crystal & space group & method & remark & result \\
\hline
aragonite calcium carbonate & Pnma & r2SCAN meta-GGA & - & unit cell volume (20 atoms) 227.6 Å³ \\
phosphorus oxynitride & P3$_{2}$ & HSE06 hybrid DFT & - & unit cell volume 101.9 Å³; number of atoms in the cell 9 \\
RbNiFeAs$_{2}$ & I$\bar{4}$m2 & DFT (PBE) & - & unit cell volume 211.1 Å³; number of formula units Z 2 \\
Ta2Nb6W & P-1 & r2SCAN meta-GGA & - & unit cell volume 159.7 Å³; number of atoms in the cell 9; volume per atom 17.74 Å³ \\
BaCa$_{2}$LaNi & P4/mmm & HSE06 hybrid DFT & - & unit cell volume 189.3 Å³; number of formula units Z 1; volume per atom 37.86 Å³ \\
Li$_{2}$CuF$_{4}$ & P2$_{1}$/c & r2SCAN meta-GGA & - & unit cell volume 134.3 Å³; number of atoms in the cell 14 \\
HfTaSeTe3 & Pm & r²SCAN+rVV10 & - & unit cell volume 165.2 Å³; number of formula units Z 1 \\
KZnRhF6 & Imma & r2SCAN meta-GGA & - & unit cell volume (36 atoms) 550.4 Å³ \\
Ba$_{2}$TiSnO$_{6}$ & P4/mmm & DFT (PBEsol) & - & unit cell volume (Z = 1) 133.3 Å³ \\
NaFe$_{2}$Sb$_{2}$ & I4/mmm & DFT (PBEsol) & - & unit cell volume 205.0 Å³; number of formula units Z 2 \\
Co$_{2}$Ni$_{3}$In & P$\bar{3}$m1 & r2SCAN meta-GGA & - & unit cell volume (48 atoms) 596.2 Å³; volume per atom 12.42 Å³ \\
Cs$_{2}$TcFCl$_{5}$ & I4mm & r2SCAN meta-GGA & - & unit cell volume 531.4 Å³; number of atoms in the cell 18 \\
Cu$_{4}$O$_{3}$ & I4$_{1}$/amd & HSE06 hybrid DFT & - & unit cell volume 336.6 Å³; number of atoms in the cell 28 \\
Co$_{3}$Pt$_{5}$ & P4/mmm & PET-OMat-S (machine-learned potential) & - & unit cell volume 112.0 Å³; number of formula units Z 1; volume per atom 14.01 Å³ \\
InAuPdGe & P3m1 & SevenNet-0 (machine-learned potential) & doubtful: it relaxed to a cell whose proportions differ from the given one's by over 8% & unit cell volume (4 atoms) 81.21 Å³ \\
Ge$_{2}$SSe & R$\bar{3}$m & DFT-LDA & - & unit cell volume (hexagonal axes) 237.0 Å³; number of formula units Z 3 \\